Calculated properties

Formula	Space group	Case	Functional	Remark	Result	measured
beta-gallium(III) oxide	-	complex of Zn substituting for Ga and Zr substituting for Ga	HSE06 hybrid DFT	-	pair binding energy ((Zn_Ga-Zr_Ga)⁺ from Zn_Ga⁰ + Zr_Ga⁺, energy cost of separating the pair) 0.18 eV; pair binding energy ((Zn_Ga-Zr_Ga)⁰ from Zn_Ga⁻ + Zr_Ga⁺, energy cost of separating the pair) 0.56 eV	-
C12H20O4	P21, No. 4	-	r²SCAN + spin-orbit coupling	-	valence-band spin-splitting energy 0.00 meV; conduction-band spin splitting Δc 0.00 meV	-
MgTi5Ni6	C2/m, No. 12	neutral antisite Mg on the Ti sublattice (site 3 of 3), periodic cell with 24 atoms	WC	-	electronic density of states near the Fermi level (within about 0.4 eV) 0.889 states/eV per atom	-
ZnIn2SeS3	P1	electrons	r²SCAN + spin-orbit coupling	-	S (300 K, doping 1e+18 cm⁻³) -290 μV K⁻¹; S (300 K, doping 1e+19 cm⁻³) -119 μV K⁻¹; S (300 K, doping 1e+20 cm⁻³) -32 μV K⁻¹	-
NaAg3S2	Fd-3m	-	DFT-LDA	doubtful: it includes the strain energy of another functional's geometry	E_form -0.38 eV/atom	-
ScHfAg4	P4/mmm, No. 123	-	DFT (PBEsol)	-	electronic density of states near the Fermi level (within about 0.2 eV) 0.451 states/eV per atom; G_Hill 33.17 GPa; Young's modulus (Voigt–Reuss–Hill average) 91.16 GPa; elastic stiffness constant C11 134.3 GPa; elastic stiffness constant C12 129.9 GPa; elastic stiffness constant C13 88.38 GPa	-
CdAg2VS4	I-4	-	PET-OMat-S (machine-learned potential)	-	lowest Γ-point phonon frequency excluding acoustic modes (imaginary reported as negative) 45.04 cm-1	-
NbV2As3	Pmc21	-	r2SCAN meta-GGA	-	number of 4d electrons per niobium atom in filled states 4.4; Nb 4d-band center vs. EF (occupied states) -2.71 eV; number of 3d electrons per vanadium atom in filled states 3.9; V 3d-band center vs. EF (occupied states) -1.81 eV; number of 4s electrons per arsenic atom in filled states 1.6; As 4s-band center vs. EF (occupied states) -11.53 eV	-
Sr3Au2Al4	C2/m, No. 12	-	r2SCAN meta-GGA	-	spectral reflectance R(λ) at 450 nm 33 %; spectral reflectance R(λ) at 550 nm 62 %; spectral reflectance R(λ) at 633 nm 72 %; spectral reflectance R(λ) at 650 nm 73 %	-
Ca2Rh2As	Fdd2, No. 43	-	r²SCAN+rVV10	-	Wulff shape elongation 1.05; flatness of the Wulff polyhedron 1.139; percentage area of the main crystallographic form in the equilibrium habit 34 %; mean specific surface energy of the Wulff polyhedron 1.30 J/m2; formation energy of a 5-nanometer particle -0.601 eV/atom; Wulff shape sphericity Ψ 0.96	-
γ-molybdenum monocarbide	P-6m2, No. 187	+2% biaxial strain parallel to (0001)	r2SCAN meta-GGA	-	lattice constant a 2.969 Å; c lattice constant 2.797 Å; ρ 8.393 g/cm^3; mean nearest-neighbor separation 2.213 Å; smallest first-neighbour distance of carbon 2.213 Å; longest C–neighbour distance in the first coordination sphere 2.213 Å	unstrained MoC (WC type, P-6m2): density 8.774 g/cm³ (298 K, theoretical, from lattice constants); unstrained MoC (γ, hexagonal, P-6m2): a = 2.9 Å
CsNdHgSe3	Cmcm	at 300 K	r²SCAN+rVV10	-	median group velocity of heat-carrying phonons along the direction of lowest thermal conductivity 0.97 km/s; τ_median of heat carriers along the axis of smallest κ 17 ps	-
CrNiF6	R-3, No. 148	-	HSE06 hybrid DFT	-	calculated bandgap 2.70 eV	-
Sr5Bi2Sb2	Cmce, No. 64	-	HSE06 hybrid DFT	-	calculated bandgap 0.31 eV	-
La2Al2Pb3Ge	P3m1, No. 156	-	HSE06 hybrid DFT	-	calculated bandgap 0.00 eV	-
YSbSe4	Cm, No. 8	-	r²SCAN+rVV10	-	E_form -1.03 eV/atom	-
Y2ScGe2	P4/mbm	-	r2SCAN meta-GGA	-	smallest germanium–germanium separation d_min 2.65 Å; shortest Sc–Ge distance 2.89 Å; shortest Y–Ge distance 2.96 Å	-
KAuSn3	I4mm, No. 107	-	r2SCAN meta-GGA	-	mean imaginary part of the interband dielectric function from 800 to 2500 nm 27	-
Mn2FeRu	Pmm2, No. 25	at 4 GPa	DFT (PBEsol)	-	electronic density of states near the Fermi level (within about 0.2 eV) 1.108 states/eV per atom; ⟨vF⟩ 3.352 10⁵ m/s	-
BaZrWN4	P21/m, No. 11	-	r2SCAN meta-GGA	-	average Bader volume of Ba 26.9 Å³; average Bader volume of Zr 11.7 Å³; average Bader volume of W 11.8 Å³; average Bader volume of N 17.3 Å³	-
α-TiCr2	-	-	optB86b-vdW	without LO-TO splitting	maximum zone-center phonon frequency (no LO-TO splitting) 421 cm-1	-
silver(III) oxide	Fdd2, No. 43	under uniaxial strain of +3% in the [001] direction, other dimensions fixed	DFT (PBEsol)	without LO-TO splitting	maximum zone-center phonon frequency (no LO-TO splitting) 566 cm-1	-
chalcopyrite lithium aluminum telluride	-	T = 300 K	r²SCAN+rVV10	-	frequency ω at which the normalized cumulative κL reaches 50% 33 cm-1; frequency ω at which the normalized cumulative κL reaches 90% 80 cm-1	-
Ni2Sc2O7	Fd-3m, No. 227	(110) face, terminated by half a layer of O, with half a layer of NiSc, half a layer of O and NiScO3 beneath, from the bulk band edges	r²SCAN+U	-	surface electron affinity χ 5.79 eV	-
K2Hg2Te2S	C2/m, No. 12	-	r²SCAN+rVV10	-	E_form -0.70 eV/atom	-
Ge(SO3)2	P21/c	(010) surface, ending in O over O, S, O and Ge, from the bulk band edges	HSE06 hybrid DFT	-	surface electron affinity χ 5.69 eV	-
SrMn(CO3)2	R-3c	-	HSE06, on the structure from r²SCAN+U, of the electrons alone, at long wavelengths	-	index of refraction (n) 1.653; optical anisotropy Δn 0.183	-
Ba2Ca2BiPO	I4mm, No. 107	-	r²SCAN and r²SCAN+rVV10	-	maximum polar LO phonon wavenumber 355 cm-1	-
YInPo2	R-3m	-	r²SCAN+rVV10	-	real part of the dielectric function at 633 nm 21; imaginary part of the dielectric constant at a wavelength of 633 nm 3.9	-
Sc3GeSe2	Immm, No. 71	-3% uniaxial deformation along [100]	r2SCAN meta-GGA	-	lowest Γ-point phonon frequency excluding acoustic modes (imaginary reported as negative) 111.4 cm-1	-
CrCu3	I4/mmm, No. 139	-	PBEsol+DMFT	-	largest local d moment surviving at long times in the paramagnet 4.070 μ_B; largest instantaneous d-electron local moment 4.194 μ_B	-
SrZnF6	P-1, No. 2	-	r2SCAN meta-GGA	-	magnitude of the Zn quadrupole coupling constant 16.6 MHz; Zn NQR frequency ν_NQR (highest line) 4.80 MHz	-